compound	symmetry	system	theory	remark	mean lattice thermal conductivity in r2SCAN+U with dispersion forces at 300 K [W/(m K)]	lattice thermal conductivity in its worst direction at 300 K by the Boltzmann equation in r2SCAN+U [W/(m K)]	ratio of the best direction's lattice thermal conductivity to the worst's at 300 K by the Boltzmann equation in r2SCAN+U
MnV5Cl12	#164	temperature: 300	Boltzmann equation in r²SCAN+U+rVV10	without scattering by spins	10.6	0.76	20.44